Computed values

[r2SCAN+U] rhombohedral Lu2NiTiO6 [R-3]: average nickel spin moment with its induced spin polarisation included = 2 μ_B
[r2SCAN+rVV10] orthorhombic Sr2CdUS5 [Cmc2_1]: first-neighbor distance r(Cd–S) = 2.43 Å, first-neighbor distance r(U–S) = 2.65 Å, first-neighbor distance r(Sr–S) = 2.98 Å